DFT results

r2SCAN meta-GGA predicts that a neutral Rh vacancy defect (VRh) in yttrium rhodium carbide Y8Rh5C12 [C2/m] (Wyckoff position 4i (0.12, 0, 0.13), Rh-rich limit) has an unrelaxed defect formation energy of 1.59 eV and a total moment difference (final − initial) of 0.0 Bohr magnetons.
r2SCAN meta-GGA predicts that a neutral Se vacancy defect (VSe) in CuGa3P2Se2 [P-4m2] (Se-rich chemical potentials) has an unrelaxed defect formation energy of 3.85 eV and a total moment difference (final − initial) of 0.0 Bohr magnetons.